{"compound": "monoclinic osmium digermanide", "space_group": "C2/m", "system": "189Os Mössbauer spectrum", "method": "DFT-r2SCAN", "osmium isomer shift δ_IS (rel. to Ir-189 source) [mm/s]": 0.76}
{"compound": "Rb2OsO3", "space_group": "P63/m", "system": "189Os Mössbauer spectrum", "method": "r2SCAN+rVV10", "osmium isomer shift δ_IS (rel. to Ir-189 source) [mm/s]": -2.65}
{"compound": "OsC4O4Cl2", "space_group": "C2/c", "system": "189Os Mössbauer spectrum", "method": "r2SCAN+rVV10", "osmium isomer shift δ_IS (rel. to Ir-189 source) [mm/s]": -0.03}
{"compound": "monoclinic Li4RhOsO6", "space_group": "C2", "system": "189Os Mössbauer spectrum", "method": "DFT-r2SCAN", "osmium isomer shift δ_IS (rel. to Ir-189 source) [mm/s]": -0.12}
{"compound": "orthorhombic CaNiOs2O8", "space_group": "Cmmm", "system": "189Os Mössbauer spectrum", "method": "DFT-r2SCAN", "osmium isomer shift δ_IS (rel. to Ir-189 source) [mm/s]": -1.09}
{"compound": "trigonal CsRb3Os2O8", "space_group": "P-3m1", "system": "189Os Mössbauer spectrum", "method": "DFT-r2SCAN", "osmium isomer shift δ_IS (rel. to Ir-189 source) [mm/s]": -1.57}
{"compound": "pyrite-type OsS2", "space_group": "Pa-3", "system": "189Os Mössbauer spectrum", "method": "DFT-r2SCAN", "osmium isomer shift δ_IS (rel. to Ir-189 source) [mm/s]": 0.88}